Calculated properties

At the r2SCAN meta-GGA level, Ti13S24 [P-1, no. 2] shows a stiffness coefficient c44 of 45.4 GPa, a stiffness coefficient c55 of 41.9 GPa, a stiffness coefficient c66 of 43.1 GPa, a stiffness coefficient c14 of -5.2 GPa, a stiffness coefficient c15 of 15.2 GPa and a stiffness coefficient c16 of -22.0 GPa.

According to r2SCAN+rVV10, La2OSe2 [Pnma, no. 62] has a stiffness coefficient c11 of 71.5 GPa, a stiffness coefficient c12 of 41.9 GPa, a stiffness coefficient c13 of 34.5 GPa, a stiffness coefficient c22 of 127 GPa, a stiffness coefficient c23 of 46.8 GPa and a stiffness coefficient c33 of 128 GPa.

According to r2SCAN meta-GGA, SrGa [P-1] has a stiffness coefficient c24 of -2.1 GPa, a stiffness coefficient c25 of -0.2 GPa, a stiffness coefficient c26 of 2.7 GPa, a stiffness coefficient c34 of -3.9 GPa, a stiffness coefficient c35 of 1.7 GPa and a stiffness coefficient c36 of 1.1 GPa.

At the r2SCAN meta-GGA level, Ba4HfN4 [P-1] shows a stiffness coefficient c44 of 21.5 GPa, a stiffness coefficient c55 of 23.6 GPa, a stiffness coefficient c66 of 23.1 GPa, a stiffness coefficient c14 of -7.2 GPa, a stiffness coefficient c15 of 10.8 GPa and a stiffness coefficient c16 of -9.0 GPa.